Calculated properties

[r2SCAN with spin–orbit coupling] Fe2PdPt9 (P4/mmm): MCA constant = -1.19 MJ/m³, magnetic anisotropy ΔE = -0.66 meV per magnetic atom, spin magnetization μ₀M = 0.66 T
[r2SCAN with spin–orbit coupling] NiPtCu (P4/nmm): MCA constant = -2.37 MJ/m³, magnetic anisotropy ΔE = -0.56 meV per magnetic atom, spin magnetization μ₀M = 0.29 T
[r2SCAN with spin–orbit coupling] NiPd8Ag2 (C2/m): MCA constant = 0.47 MJ/m³, anisotropy field Ba = 5.2 T, κ (magnetic hardness) = 3.39, theoretical maximum energy product = 10 kJ/m³, spin magnetization μ₀M = 0.23 T
[r2SCAN with spin–orbit coupling] CaFe2O(BO3)2 (R32): MCA constant = -0.39 MJ/m³, magnetic anisotropy ΔE = -0.21 meV per magnetic atom
[r2SCAN with spin–orbit coupling] Fe2Ni3Ir (P21/m): MCA constant = 2.74 MJ/m³, magnetic anisotropy ΔE = 0.24 meV per magnetic atom, anisotropy field Ba = 4.6 T, κ (magnetic hardness) = 1.23, theoretical maximum energy product = 450 kJ/m³, spin magnetization μ₀M = 1.50 T
[r2SCAN with spin–orbit coupling] Mo5Mn (Cmmm): MCA constant = 0.35 MJ/m³, magnetic anisotropy ΔE = 0.20 meV per magnetic atom, anisotropy field Ba = 3.1 T, κ (magnetic hardness) = 2.37, theoretical maximum energy product = 16 kJ/m³, spin magnetization μ₀M = 0.28 T
[r2SCAN with spin–orbit coupling] Rb3KMn2Cl8 (P-3m1): MCA constant = -0.060 MJ/m³, magnetic anisotropy ΔE = -0.084 meV per magnetic atom
[r2SCAN with spin–orbit coupling] MgCo2Ga3 (Cmcm): MCA constant = 0.076 MJ/m³, magnetic anisotropy ΔE = 0.022 meV per magnetic atom
[r2SCAN with spin–orbit coupling] ScInCrCl6 (C2): MCA constant = 0.23 MJ/m³, magnetic anisotropy ΔE = 0.36 meV per magnetic atom, spin magnetization μ₀M = 0.19 T
[r2SCAN with spin–orbit coupling] CdMnBr4 (R-3m): MCA constant = -0.084 MJ/m³, magnetic anisotropy ΔE = -0.087 meV per magnetic atom, spin magnetization μ₀M = 0.35 T
[r2SCAN with spin–orbit coupling] Nb3Mn2Co7 (R-3m): MCA constant = 2.00 MJ/m³, magnetic anisotropy ΔE = 0.22 meV per magnetic atom, anisotropy field Ba = 4.5 T, κ (magnetic hardness) = 1.43, theoretical maximum energy product = 245 kJ/m³, spin magnetization μ₀M = 1.11 T
[r2SCAN with spin–orbit coupling] TiRuGa (I4mm): MCA constant = 0.74 MJ/m³, magnetic anisotropy ΔE = 0.10 meV per magnetic atom
[r2SCAN with spin–orbit coupling] MnH10C8O12 (P-1): MCA constant = 0.0086 MJ/m³, magnetic anisotropy ΔE = 0.015 meV per magnetic atom, spin magnetization μ₀M = 0.20 T
[r2SCAN with spin–orbit coupling] Mo2CoPt (Pmmm): MCA constant = 0.80 MJ/m³, magnetic anisotropy ΔE = 0.28 meV per magnetic atom
[r2SCAN with spin–orbit coupling] VPd2Pt4 (C2/m): MCA constant = 1.30 MJ/m³, magnetic anisotropy ΔE = 0.84 meV per magnetic atom, spin magnetization μ₀M = 0.11 T
[r2SCAN with spin–orbit coupling] Rb2TcI6 (Fm-3m): MCA constant = -0.11 MJ/m³, magnetic anisotropy ΔE = -0.25 meV per magnetic atom
[r2SCAN with spin–orbit coupling] AgFeP2O7 (P21/c): MCA constant = 0.047 MJ/m³
[r2SCAN with spin–orbit coupling] Mn3TeO6 (R-3): MCA constant = 0.17 MJ/m³, magnetic anisotropy ΔE = 0.043 meV per magnetic atom
[r2SCAN with spin–orbit coupling] C12H8MnN2Se3Sn (P-1): MCA constant = 0.038 MJ/m³, magnetic anisotropy ΔE = 0.090 meV per magnetic atom
[r2SCAN with spin–orbit coupling] MnPt4 (I4/m): MCA constant = 3.72 MJ/m³, magnetic anisotropy ΔE = 1.8 meV per magnetic atom
[r2SCAN with spin–orbit coupling] Hf6FeTe2 (P-62m): MCA constant = 0.19 MJ/m³, magnetic anisotropy ΔE = 0.22 meV per magnetic atom
[r2SCAN with spin–orbit coupling] Ba3Rh2O9 (R-3c): MCA constant = 1.76 MJ/m³
[r2SCAN with spin–orbit coupling] ZrTi4Co5 (P4/mmm): MCA constant = -0.088 MJ/m³, magnetic anisotropy ΔE = -0.015 meV per magnetic atom, spin magnetization μ₀M = 0.39 T
[r2SCAN with spin–orbit coupling] Mg3VIr4 (P4/mmm): MCA constant = 0.58 MJ/m³, magnetic anisotropy ΔE = 0.42 meV per magnetic atom
[r2SCAN with spin–orbit coupling] Rb2ClF6 (I4/mmm): MCA constant = 0.015 MJ/m³, magnetic anisotropy ΔE = 0.0050 meV per magnetic atom
[r2SCAN with spin–orbit coupling] HgCrMoF6 (P-31c): MCA constant = 0.97 MJ/m³, magnetic anisotropy ΔE = 0.59 meV per magnetic atom, anisotropy field Ba = 6.8 T, κ (magnetic hardness) = 3.10, theoretical maximum energy product = 25 kJ/m³, spin magnetization μ₀M = 0.36 T
[r2SCAN with spin–orbit coupling] Mn3S4 (P-1): MCA constant = 0.69 MJ/m³, magnetic anisotropy ΔE = 0.18 meV per magnetic atom
[r2SCAN with spin–orbit coupling] Mn2Pd3In (Cmmm): MCA constant = 0.31 MJ/m³, magnetic anisotropy ΔE = 0.090 meV per magnetic atom
[r2SCAN with spin–orbit coupling] TiNbMoCo (F-43m): MCA constant = -0.26 MJ/m³
[r2SCAN with spin–orbit coupling] Sc3Zr3MnAs2 (P-62m): MCA constant = 0.015 MJ/m³, magnetic anisotropy ΔE = 0.017 meV per magnetic atom
[r2SCAN with spin–orbit coupling] TaFeGe (Pnma): MCA constant = 4.06 MJ/m³, magnetic anisotropy ΔE = 1.1 meV per magnetic atom
[r2SCAN with spin–orbit coupling] RaCoTeO6 (C2): MCA constant = 0.24 MJ/m³, magnetic anisotropy ΔE = 0.20 meV per magnetic atom